Computed values

Formula; Theory; Remark; Result
fcc Au(111)/MAX-phase Ti2AlN(0001) interface; r²SCAN+rVV10; -; "W_sep 4.90 J m⁻²; minimum interfacial distance 2.76 Å; work function of Au minus that of Ti2AlN 0.268 eV"
SiP2S6 (2L); r²SCAN+rVV10; this method failed a lab check: work of separation; work of separation W_sep 0.266 J m⁻²